Calculations on tantalum chloride (TaCl₅) (C2/m) with r2SCAN-L yield a unit cell volume (Z = 12) of 2010 Å³.

With DFT-PBEsol, we obtain for thallium bismuth telluride (TlBiTe₂) (R3̄m) a unit-cell volume (hexagonal axes, Z = 3) of 405.2 Å³.

With DFT (r2SCAN), we obtain for intermetallic Tb₂Pd₃Al₉ (Cmcm) a unit-cell volume (56 atoms) of 949.8 Å³.

Calculations on magnesium cadmium telluride (MgCdTe₂) (Cm) with WC yield a volume of the conventional unit cell of 273.3 Å³ and a number of formula units Z of 2.

Calculations on CaCu5-type LaNi₅ with revPBE+D3 yield a unit cell volume (6 atoms) of 82.14 Å³.

Calculations on intermetallic Y₆Cd₂AlIn₃ (I4mm) with PET-MAD-S 1.6 (machine-learned potential) yield a unit-cell volume of 620.0 Å³ and a number of formula units Z of 2.

With DFT (r2SCAN), we obtain for In₄Al₂NP₅ (Pm) a cell volume V (Z = 1) of 264.2 Å³ and a volume per atom of 22.02 Å³.

Calculations on Hg₂SeTe (R3m) with DFT-PBEsol yield a volume of the conventional unit cell (hexagonal axes) of 381.2 Å³ and a number of formula units Z of 3.